zircon-type cerium vanadate by r²SCAN+D3 → C$_{33}$ 289 GPa, C$_{44}$ 39.2 GPa, C$_{66}$ 7.1 GPa
Zr3S5Te [P3m1] by HSE06+D3(BJ) → C$_{33}$ 57.60 GPa, C$_{44}$ 16.20 GPa, ν$_{H}$ 0.221
Mg1 Pd2 Zn3 [P6/mmm, #191] by GGA-PBEsol → C$_{33}$ 252.8 GPa, C$_{44}$ 43.44 GPa, direction-averaged Drude plasma frequency 6.410 eV, unscreened plasma energy in the basal plane 5.376 eV, bare c-axis plasma frequency ω$_{p}$,c 8.091 eV, orientationally averaged ρλ figure of merit 11.03 10⁻¹⁶ Ω m²
Au4 Ga3 Sb3 [P3m1, #156] by r²SCAN → C$_{33}$ 115.7 GPa, C$_{44}$ 5.04 GPa, ν$_{H}$ 0.443, speed of sound (longitudinal, polycrystalline) 3.122 km/s, transverse wave speed c$_{T}$ in a polycrystalline solid 1.001 km/s, Debye temperature derived from elastic moduli 120.9 K
P1 Pd1 Sr1 [I4$_{1}$md, #109] by GGA-PBEsol → C$_{33}$ 165.2 GPa, C$_{44}$ 39.31 GPa, ν$_{H}$ 0.309, speed of sound (longitudinal, polycrystalline) 4.787 km/s, transverse wave speed c$_{T}$ in a polycrystalline solid 2.515 km/s, Debye temperature derived from elastic moduli 303.4 K
Cu1 Pd5 [P4/mmm, #123] by r²SCAN → C$_{33}$ 204.1 GPa, C$_{44}$ 77.42 GPa, ν$_{H}$ 0.385, speed of sound (longitudinal, polycrystalline) 4.620 km/s, transverse wave speed c$_{T}$ in a polycrystalline solid 1.996 km/s, Debye temperature derived from elastic moduli 275.8 K
Ir1 Ti5 [P4/mmm, #123] by HSE → C$_{33}$ 156.9 GPa, C$_{44}$ 104.9 GPa, ν$_{H}$ 0.271, speed of sound (longitudinal, polycrystalline) 5.885 km/s, transverse wave speed c$_{T}$ in a polycrystalline solid 3.297 km/s, Debye temperature derived from elastic moduli 430.5 K
B1 Ga1 N1 Sb1 [P3m1, #156] by GGA-PBEsol → C$_{33}$ 271.4 GPa, C$_{44}$ 45.51 GPa, unscreened plasma energy in the basal plane 3.127 eV, orientationally averaged ρλ figure of merit 38.21 10⁻¹⁶ Ω m², ρλ figure of merit for basal-plane transport 30.77 10⁻¹⁶ Ω m², ν$_{H}$ 0.255
Ca2 Co4 Si3 Ta1 [P$\bar{4}$m2, #115], in the Ca$_{2}$TaIr$_{4}$Si$_{3}$ lattice by r²SCAN → C$_{33}$ 56.23 GPa, C$_{44}$ 50.39 GPa, ν$_{H}$ 0.200, speed of sound (longitudinal, polycrystalline) 4.514 km/s, transverse wave speed c$_{T}$ in a polycrystalline solid 2.764 km/s, Debye temperature derived from elastic moduli 349.9 K
Sn4Si3C [P3m1] by GGA-PBEsol → C$_{33}$ 156.8 GPa, C$_{44}$ 31.31 GPa, ν$_{H}$ 0.276, H$_{V}$ (empirical estimate) 5.443 GPa, speed of sound (longitudinal, polycrystalline) 4.864 km/s, transverse wave speed c$_{T}$ in a polycrystalline solid 2.706 km/s
Ga1 La1 O2 S1 [P4mm, #99] by rVV10 → C$_{33}$ 128.4 GPa, C$_{44}$ 34.03 GPa, ν$_{H}$ 0.297, speed of sound (longitudinal, polycrystalline) 5.380 km/s, transverse wave speed c$_{T}$ in a polycrystalline solid 2.890 km/s, Debye temperature derived from elastic moduli 370.2 K
β-cristobalite-type GeO2 [I-42d] by GGA-PBEsol → C$_{33}$ 47.87 GPa, C$_{44}$ 18.05 GPa, ν$_{H}$ 0.231, speed of sound (longitudinal, polycrystalline) 3.732 km/s, transverse wave speed c$_{T}$ in a polycrystalline solid 2.208 km/s, Debye temperature derived from elastic moduli 288.4 K; vs observed: GeO2 (amorphous, vitreous): Poisson's ratio = 0.197 (298 K); GeO2 (rutile, P42/mnm): longitudinal speed of sound = 8.56 km/s (298 K), transverse speed of sound = 4.902 km/s (293 K, Hill average of single-crystal elastic constants, ultrasonic pulse), Debye temperature = 773.3 K (293 K, from elastic constants, Hill average of single-crystal elastic constants, ultrasonic pulse)